Crystal; Symmetry; Theory; Result
CsCl-type TiZn; -; MACE-MPA-0 (machine-learned potential); cell volume (Z = 1) 30.93 Å³
Mg₂Pb₃GeSn₂Se₈; #12; GGA-PBEsol; "unit cell volume 805.3 Å³; number of formula units Z 2"
RhPtAl₂; #47; DFT-LDA; "unit-cell volume 54.03 Å³; number of formula units Z 1"
Li₆PdBr₆Cl₂; #139; r²SCAN; "volume of the conventional unit cell 638.7 Å³; number of atoms in the cell 30"
GaAl₂PAs₂; #156; WC; "unit cell volume (6 atoms) 132.7 Å³; volume per atom 22.12 Å³"
Lu₃N₂; #164; HSE; volume of the unit cell (5 atoms) 83.33 Å³
Ti₈Cd; #139; r²SCAN; unit-cell volume (Z = 2) 318.2 Å³
LiLa3SnTe3; Pm-3m; r2SCAN+rVV10; "volume of the unit cell (8 atoms) 269.8 Å³; volume per atom 33.73 Å³"
CaSe; #194; DFT-LDA; "cell volume V 119.3 Å³; number of formula units Z 2"
Cu₃NbO₄; #62; r²SCAN; "volume of the conventional unit cell 423.4 Å³; number of atoms in the cell 32"
Ca₃Cu₄Ga₄; #217; r²SCAN; cell volume V (22 atoms) 417.3 Å³
MgInZr₄N₃; #156; r²SCAN; "unit-cell volume 142.1 Å³; number of atoms in the cell 9"